Calculated properties

TaWCN [Pmm2] by LDA -> cell volume 41.02 Å³, number of atoms in the cell 4
CsPSSe2 [Immm] by SevenNet-0 (machine-learned potential) -> cell volume (Z = 4) 771.1 Å³
PtAu [P4/nmm] by r²SCAN+SOC -> cell volume (Z = 2) 65.14 Å³
WO3 [Pbcm] by PBEsol -> cell volume 222.7 Å³, number of formula units Z 4
NbSi3C4 [P3m1] by r2SCAN -> cell volume (8 atoms) 90.81 Å³, volume per atom 11.35 Å³
Mg4SnSiO8 [C2/m] by PBE -> cell volume 305.9 Å³, number of formula units Z 2
HfTi4S10 [P-3m1] by rev-vdW-DF2 -> cell volume 292.4 Å³, number of formula units Z 1
TiCrCo2Si2 [Pmn21] by PBEsol -> cell volume 143.8 Å³, number of atoms in the cell 12
Zr2Co2Sn [Cmmm] by r2SCAN -> cell volume 174.2 Å³, number of atoms in the cell 10, volume per atom 17.42 Å³
CoFe [P-6m2] by MACE-MPA-0 (machine-learned potential) -> cell volume 23.17 Å³, number of atoms in the cell 2
SrTa2O6 [C2/m] by HSE06 -> cell volume (18 atoms) 265.9 Å³
CuPt-ordered InGaSb2 [R3m] by PBE -> cell volume (hexagonal axes) 399.3 Å³, number of formula units Z 3, volume per atom 33.27 Å³
Sr6AlGaN6 [P-6] by PBE+D3(BJ) -> cell volume 265.3 Å³, number of atoms in the cell 14
FeSeS [Pmn21] by vdW-DF-C09 -> cell volume (Z = 2) 89.77 Å³
spinel ZnCr2Se4 by r²SCAN-L -> cell volume 1174 Å³, number of atoms in the cell 56
A15 Mo3Ge by PBEsol -> cell volume (Z = 2) 119.3 Å³
IrCu3 [Pm-3m] by PBEsol -> cell volume 48.34 Å³, number of atoms in the cell 4
Cu3Be2H [I4/mmm] by r2SCAN -> cell volume 106.2 Å³, number of formula units Z 2
MoBe [Cmcm] by r2SCAN -> cell volume (Z = 4) 92.40 Å³
FePt2Ni [P4/mmm] by rev-vdW-DF2 -> cell volume (4 atoms) 53.98 Å³
NbV [Pm-3m] by LDA -> cell volume 29.71 Å³, number of formula units Z 1
beta-CuBr [P63mc] by PBE -> cell volume (Z = 2) 93.53 Å³
ZrTiWSi6 [P2] by r2SCAN -> cell volume 131.0 Å³, number of atoms in the cell 9, volume per atom 14.56 Å³
Sr2Zn2Ge [C2/m] by r2SCAN -> cell volume 541.8 Å³, number of formula units Z 4
SrAu4ZnIn [I-4m2] by PBEsol -> cell volume 275.3 Å³, number of atoms in the cell 14
Ca3Sb2 [Pnma] by r²SCAN+rVV10 -> cell volume (Z = 4) 641.6 Å³
HfZrZnN [C2/m] by HSE12s -> cell volume (Z = 4) 254.0 Å³, volume per atom 15.88 Å³
YTiN [P63/mmc] by r2SCAN -> cell volume (12 atoms) 193.4 Å³
MgTaN2 [P4/mmm] by PBEsol -> cell volume 40.29 Å³, number of atoms in the cell 4
RhSnS [P21/c] by r2SCAN -> cell volume (12 atoms) 225.1 Å³
Mg2Zn3S3Se2 [R3m] by PET-OMat-S (machine-learned potential) -> cell volume (hexagonal axes) 682.5 Å³, number of atoms in the cell 30
Sr3LiPd3 [Cmcm] by HSE12s -> cell volume (Z = 4) 725.5 Å³